Computed values

Crystal, Space group, Case, experiment, Theory, Result
trigonal Pd2AuInSn, "P3m1, No. 156", -, -, PET-MAD-S 1.6 (machine-learned potential), lowest optical phonon at the zone centre (negative if imaginary) 55.71 cm⁻¹
tetragonal ZrTaGe2, "P4/mmm, No. 123", -, -, PBEsol, lowest optical phonon at the zone centre (negative if imaginary) 70.18 cm⁻¹; resistivity from phonons at 300 K (in the basal plane) 54.20 μΩ cm; resistivity from phonons at 300 K (along c) 40.15 μΩ cm; electron-phonon coupling constant λ 0.784; electrons' mean free path at 300 K 3.206 nm
hexagonal La2O2S, P-3m1, +1.5% biaxial strain in the (0001) plane, "unstrained La2O2S (hexagonal, P-3m1): thermal conductivity = 0.05 W/(cm K) (single crystal)", PBEsol, lowest optical phonon at the zone centre (negative if imaginary) 104.6 cm⁻¹; mean lattice thermal conductivity at 300 K 9.344 W/(m K); lattice thermal conductivity across the c axis at 300 K 9.930 W/(m K); lattice thermal conductivity along the c axis at 300 K 8.171 W/(m K); mean lattice thermal conductivity at 300 K with a single isotope of each element 9.356 W/(m K)
trigonal PbMg2N2, "P-3m1, No. 164", -, -, CHGNet 0.3.0+D3(BJ) (machine-learned potential), lowest optical phonon at the zone centre (negative if imaginary) -67.04 cm⁻¹